Simulation summary

Calculations on Sb3Se2 (R-3m, rhombohedral) with HSE06 yield a lowest Γ-point phonon frequency excluding acoustic modes (imaginary reported as negative) of 33.13 cm^-1.